Computed values

rhombohedral InBNAs (R3m) by DFT-LDA → unit-cell volume (hexagonal axes) 156.6 Å³, number of atoms in the cell 12
hexagonal HfZr<sub>2</sub>N<sub>3</sub> (P-6m2) by DFT (PBEsol) → conventional cell volume (12 atoms) 140.0 Å³
monoclinic YNiHfN<sub>3</sub> (C2/m) by r2SCAN meta-GGA → volume of the conventional unit cell 551.5 Å³, number of formula units Z 8
In4NAs2P (R3m) by GFN1-xTB (tight binding) → cell volume (hexagonal axes, Z = 3) 587.2 Å³